{"formula": "WNi2", "sg": "Cmcm", "xc": "mBEEF", "cell volume V (12 atoms) [Å³]": 142.3, "volume per atom [Å³]": 11.85}